First-principles data

At the DFT (PBEsol) level, C<sub>2</sub>Si<sub>3</sub> in Cm, #8 shows a cell volume V (Z = 4) of 238.3 Å³.
At the PET-OMAD-S (machine-learned potential) level, In<sub>2</sub>Cu<sub>5</sub>ZnCa<sub>4</sub> in Amm2, #38 shows a cell volume V of 456.6 Å³ and a number of formula units Z of 2.